With PBEsol, we obtain for MnFe11Pt4Pd2Ni2 [I4mm] a unit cell volume (40 atoms) of 496.0 Å³.
With r2SCAN+rVV10, we obtain for Cs3YI6 [R-3] a unit cell volume (hexagonal axes, 30 atoms) of 1577 Å³.
With PET-OMAD-S (machine-learned potential), we obtain for Ag4CaCdN2I2 [I4/mmm] a unit cell volume (20 atoms) of 383.2 Å³.
With r²SCAN, we obtain for SrCuC [P1] a unit cell volume (Z = 24) of 1291 Å³.
Calculations on V9O23 [Pmmn] with r2SCAN+U yield a unit cell volume (Z = 2) of 977.3 Å³ and a volume per atom of 15.27 Å³.
With r2SCAN+rVV10, we obtain for TiAu2 [I4/mmm] a unit cell volume of 99.86 Å³ and a number of atoms in the cell of 6.
With r2SCAN+SOC, we obtain for Zr4Si5Ge3 [Cm] a unit cell volume of 415.5 Å³ and a number of formula units Z of 2.
Calculations on D022 VPt3 with B3LYP yield a unit cell volume of 125.4 Å³ and a number of atoms in the cell of 8.
Calculations on Ta5Tc4Os [P4/mmm] with r²SCAN yield a unit cell volume (Z = 1) of 159.4 Å³ and a volume per atom of 15.94 Å³.
Calculations on wolframite-type ScNbO4 [P2/c] with PBEsol yield a unit cell volume of 138.4 Å³ and a number of formula units Z of 2.
Calculations on ScRu2In [Fm-3m] with r²SCAN yield a unit cell volume (Z = 4) of 262.6 Å³ and a volume per atom of 16.41 Å³.
Calculations on Na2LiAg3C6 [R32] with BLYP yield a unit cell volume (hexagonal axes) of 776.1 Å³, a number of formula units Z of 3 and a volume per atom of 21.56 Å³.
With r²SCAN, we obtain for Ge3Sn3C2 [R3m] a unit cell volume (hexagonal axes) of 486.6 Å³ and a number of atoms in the cell of 24.
With r²SCAN, we obtain for Fe2NiPd [P4/mmm] a unit cell volume of 49.84 Å³ and a number of atoms in the cell of 4.
Calculations on TiCu2Ga [Fm-3m] with PET-OMAD-S (machine-learned potential) yield a unit cell volume (Z = 4) of 209.5 Å³ and a volume per atom of 13.10 Å³.
Calculations on Y6SbS5 [C2/m] with r²SCAN yield a unit cell volume (24 atoms) of 541.9 Å³.
Calculations on diopside (CaMgSi2O6) [C2/c] with revPBE yield a unit cell volume of 470.0 Å³, a number of atoms in the cell of 40 and a volume per atom of 11.75 Å³.
Calculations on Ca2Pd4SiGeP2 [Amm2] with PBEsol yield a unit cell volume (20 atoms) of 338.9 Å³.
With SevenNet-l3i5 (machine-learned potential), we obtain for CrCoBr4 [Cmmm] a unit cell volume (Z = 2) of 300.7 Å³.
Calculations on VW4Ge3Si7 [Cm] with PBEsol yield a unit cell volume of 410.2 Å³ and a number of formula units Z of 2.
With MACE-MPA-0 (machine-learned potential), we obtain for AuAlO2 [Pna21] a unit cell volume (Z = 4) of 230.2 Å³ and a volume per atom of 14.39 Å³.
Calculations on Ti2PdIn [P4/mmm] with r²SCAN yield a unit cell volume (4 atoms) of 68.96 Å³.
With rev-vdW-DF2, we obtain for Ca4Al6WO16 [I-43m] a unit cell volume of 829.4 Å³, a number of formula units Z of 2 and a volume per atom of 15.36 Å³.
With PBEsol, we obtain for InAl3Sb4 [Amm2] a unit cell volume of 487.0 Å³ and a number of formula units Z of 2.